Calculated properties

Q: What does DFT (PBEsol) give for RbAgO2 in Cmcm?
A: The unit cell volume is 336.5 Å³ and the number of atoms in the cell is 16.